Calculated properties

| crystal | space group | functional | remark | result |
|---|---|---|---|---|
| Cr1 Fe1 Si2 | P2_1, #4 | rSCAN | other calculations of this phase find no net moment | magnetic moment 1.81 μB/formula unit |
| Al1 Cd1 Cu1 Te3 | Cm, #8 | DFT-r2SCAN | - | net moment per formula unit 0.00 μB |
| Po1 Ru1 Zr1 | F-43m, #216 | DFT-r2SCAN | - | magnetic moment 0.00 μB per formula unit |
| Mo2 Si1 | I4/mcm, #140 | DFT-r2SCAN | - | total magnetization 0.00 μB per formula unit |
| NdAuPb | P63mc | DFT-PBEsol | another spin order may be lower | net moment 3.31 μB/formula unit |
| hexagonal Ga2S3 | P6_1, #169 | DFT-r2SCAN | - | total spin moment 0.00 μB/formula unit |
| I2 O3 | C2, #5 | r²SCAN+rVV10 | - | magnetic moment 0.00 μB/formula unit |
| YPdRuO5 | C2/c | DFT-r2SCAN | - | net magnetic moment 0.00 μB per formula unit |